DFT results

cubic ordered Hg0.25Cd0.75S [#215], S-on-Cd antisite | r2SCAN+rVV10 with HSE06 band edges (remark: further charges may be stable) | (2+/+) defect level above the top of the valence band: 0.19 eV | (2+/+) defect level below the bottom of the conduction band: 1.47 eV | (+/0) defect level above the top of the valence band: 0.78 eV | (+/0) defect level below the bottom of the conduction band: 0.88 eV | (0/2-) defect level above the top of the valence band: 1.50 eV | (0/2-) defect level below the bottom of the conduction band: 0.17 eV